First-principles data

compound & symmetry & theory & result \\
\hline
La$_{2}$InF$_{2}$ & I4/mmm & r2SCAN & conventional cell volume (Z = 2) 226.3 Å³ \\
Ba$_{5}$AuZn$_{4}$ & P4/mmm & WC & conventional cell volume 297.8 Å³; number of atoms in the cell 10 \\
AlCu2InO4 & P-3m1 & r2SCAN & conventional cell volume (8 atoms) 94.02 Å³; volume per atom 11.75 Å³ \\
WMn3B4 & Cmc21 & r2SCAN & conventional cell volume 290.6 Å³; number of atoms in the cell 32 \\
MgInPuCl$_{6}$ & P$\bar{3}$1c & r²SCAN+rVV10 & conventional cell volume (Z = 2) 534.1 Å³ \\
MnFe$_{2}$Al$_{4}$ & R$\bar{3}$m & PET-OMat-S (machine-learned potential) & conventional cell volume (hexagonal axes) 284.6 Å³; number of atoms in the cell 21 \\
Tc$_{4}$H$_{3}$ & Fd$\bar{3}$m & r2SCAN & conventional cell volume (Z = 8) 511.3 Å³ \\
Na4ThNp3S8 & R-3m & r2SCAN & conventional cell volume (hexagonal axes) 1152 Å³; number of atoms in the cell 48; volume per atom 24.00 Å³ \\
NaLiMg2Cl6 & C2/m & r²SCAN+rVV10 & conventional cell volume 435.8 Å³; number of formula units Z 2 \\
Si$_{2}$GeO$_{6}$ & C222 & SevenNet-l3i5 (machine-learned potential) & conventional cell volume (Z = 2) 267.8 Å³ \\
HfTiCN & I4$_{1}$md & HSE06 & conventional cell volume (16 atoms) 174.6 Å³ \\
SrBi3 & Pm-3m & PBEsol & conventional cell volume 124.2 Å³; number of formula units Z 1 \\
Ge$_{2}$PtS$_{2}$Te & P3m1 & OFR2 & conventional cell volume 116.8 Å³; number of atoms in the cell 6; volume per atom 19.47 Å³ \\
W3Mo2N5 & Cm & r2SCAN & conventional cell volume 203.2 Å³; number of atoms in the cell 20 \\
SnSe & Pm$\bar{3}$m & r2SCAN & conventional cell volume (Z = 1) 49.35 Å³; volume per atom 24.68 Å³ \\
ordered CsBa$_{0.5}$Ca$_{0.5}$Sb & P$\bar{4}$m2 & r²SCAN+rVV10 & conventional cell volume 283.9 Å³; number of atoms in the cell 6 \\